First-principles data

Al₈Ni₇Sr (R3m)
functional: r²SCAN
cell volume (hexagonal axes): 688.3 Å³
number of formula units Z: 3

RbScGeBr6 (P312)
functional: vdW-DF-cx
cell volume (9 atoms): 315.5 Å³

smithsonite (ZnCO3) (R-3c)
functional: PBE0
cell volume (hexagonal axes): 283.5 Å³
number of formula units Z: 6
volume per atom: 9.450 Å³

Nb₃Ta₃Si₂ (R32)
functional: PBEsol
cell volume (hexagonal axes): 390.2 Å³
number of atoms in the cell: 24